First-principles data

1. La₂Ru₂B₂C (C2/m, monoclinic): r2SCAN La 5d electron count per atom (filled states) 2.0, barycentre of the filled part of the La 5d band referenced to the Fermi energy -2.53 eV, La 4f electron count per atom (filled states) 0.2, barycentre of the filled part of the La 4f band referenced to the Fermi energy -1.96 eV, Ru 4d electron count per atom (filled states) 7.1, barycentre of the filled part of the Ru 4d band referenced to the Fermi energy -3.27 eV
2. Ca₂ZnPN (P2₁/m, monoclinic): r²SCAN with spin–orbit coupling n_i at 600 K 1.4e+15 cm^-3, n_i at 900 K 1.2e+17 cm^-3
3. CaMg₂Hg₃O₆ (C2/m, monoclinic): PBEsol+U calculated minimum direct band gap 2.330 eV
4. CoNiAl₂ (P4/mmm, tetragonal): r2SCAN average Co Bader charge -2.12 e, average Ni Bader charge -1.77 e, average Al Bader charge 1.95 e
5. MgNiP₂O₇ (P1̄, triclinic), at a temperature of 300 K: r²SCAN+U phonon thermal conductivity (κ_ph) 5.8 W m⁻¹ K⁻¹, monoisotopic lattice thermal conductivity 5.9 W m⁻¹ K⁻¹, κ_ph with boundary scattering for 100 nm grains 4.1 W m⁻¹ K⁻¹, thermal diffusivity α (lattice only) 2.4 mm²/s, isochoric heat capacity per unit volume 2.48 MJ/(m³ K), mode-heat-capacity-weighted average anharmonic linewidth as a percentage of frequency 1.8
6. CaZnIrO₅ (C2/c, monoclinic): r2SCAN formation energy per atom -1.60 eV/atom
7. Hf3NbN (Pm-3m): r2SCAN Hf 5d electron count per atom (filled states) 2.8, barycentre of the filled part of the Hf 5d band referenced to the Fermi energy -2.07 eV, Nb 4d electron count per atom (filled states) 4.3, barycentre of the filled part of the Nb 4d band referenced to the Fermi energy -1.31 eV, N 2p electron count per atom (filled states) 4.1, barycentre of the filled part of the N 2p band referenced to the Fermi energy -5.11 eV
8. Mg₃In₂Sn₆ (P1̄, triclinic): r2SCAN single-crystal elastic constant C45 0.6 GPa, single-crystal elastic constant C46 0.5 GPa, single-crystal elastic constant C56 2.0 GPa
9. LaPdSb2 (P4/nmm): PBEsol with spin–orbit coupling unscreened plasma frequency 3.5 eV, rms Fermi velocity √⟨v_F²⟩ 0.39 ×10⁶ m/s, N(E_F) for both spins 0.77 per eV per atom, Eliashberg coupling constant λ 1.49, transport electron-phonon coupling constant 1.26, λ_tr-weighted median phonon energy 4.2 meV
10. γ-InSe (R3m), +2.25% shear strain between [1-100] and [11-20]: r²SCAN+rVV10 calculated energy gap 0.79 eV [observed: unstrained InSe (rhombohedral, R3m): band gap 1.32 eV (indirect)]
11. Li4VN3 (Ibca): r2SCAN mean atomic volume 9.4 Å3/atom
12. SrAuInGa₂ (Imm2, orthorhombic): r2SCAN imaginary dielectric function ε_2 (interband only) at 3 eV 15, imaginary dielectric function ε_2 (interband only) at 5 eV 4.4
13. Mg3RhGa2 (Immm), -1% uniaxial strain along [100]: r2SCAN lowest ω_opt(Γ) (< 0 if imaginary) 79.33 1/cm
14. BaZnCrF7 (P21/c): HSE06 calculated smallest direct band-gap energy E_g,dir 5.79 eV
15. Sr₈MnGe (P6₃/mmc, hexagonal): r2SCAN mean atomic volume 48.6 Å3/atom
16. KMg(NH)(NH2) (Pnma): r2SCAN single-crystal elastic constant C11 25.0 GPa, single-crystal elastic constant C12 13.8 GPa, single-crystal elastic constant C13 12.4 GPa, single-crystal elastic constant C22 80.4 GPa, single-crystal elastic constant C23 8.5 GPa, single-crystal elastic constant C33 23.5 GPa